[DFT (r2SCAN)] Hf₂Si (I4/mcm, #140), -1% uniaxial strain along [110]: lowest zone-center optical phonon frequency (negative if imaginary) = 108.2 1/cm
[r²SCAN with HSE06 band edges] As₄BeSn₂Zn (I4̄, #82), H interstitial defect, in the growth that favours it most: formation energy with the Fermi level at midgap = 1.78 eV
[r²SCAN+U+rVV10] CoMoF7 (Imma): formation energy = -2.50 eV atom⁻¹
[DFT (r2SCAN)] Sc₃Se₂Si (Immm, #71): C44 = 47.6 GPa, C55 = 75.5 GPa, C66 = 46.5 GPa